Calculated properties

Compound & Space group & System & Method & Result \\
\hline
LaGdO2Te & I4mm & - & r2SCAN & electric field gradient V$_{zz}$ at La 6.64 ×10²¹ V/m²; η of the EFG at La 0.00; magnitude of the La quadrupole coupling constant 33.1 MHz; highest NQR transition frequency for La 7.09 MHz; electric field gradient V$_{zz}$ at Gd 17.9 ×10²¹ V/m²; η of the EFG at Gd 0.00 \\
AgZn$_{2}$GaSe$_{4}$ & I-42m, No. 121 & $\mathrm{Sr_{Ag}}$ center, at the allowed chemical potentials that minimize its formation energy & r2SCAN with HSE06 band edges & formation energy in the +1 charge state with the Fermi level at the valence band maximum 0.68 eV; formation energy in the 0 charge state with the Fermi level at the valence band maximum 2.50 eV \\
L12 MnPd3 & Pm-3m & - & revTPSS & magnetic moment per atom 1.16 μB per atom \\
orthorhombic BaSiN$_{2}$ (010) on cubic RbHgF$_{3}$ (110) & - & - & r2SCAN+rVV10 with HSE06 band edges & E$_{v}$(BaSiN$_{2}$) - E$_{v}$(RbHgF$_{3}$) 1.55 eV; E$_{c}$(BaSiN$_{2}$) - E$_{c}$(RbHgF$_{3}$) 3.46 eV \\